DFT results

At the HSE level, carbon diselenide in No. 136 (starting from the P41212 structure) (remark: doubtful: it includes the strain energy of another functional's geometry) shows a formation energy of 0.72 eV per atom. At the r2SCAN+rVV10 level, Hf₂Te₃ in No. 12 shows an absorption of a small sphere in water (400 to 700 nm) of 15 μm²/μm³ and an absorption of a small sphere in water (700 to 1350 nm) of 7.3 μm²/μm³.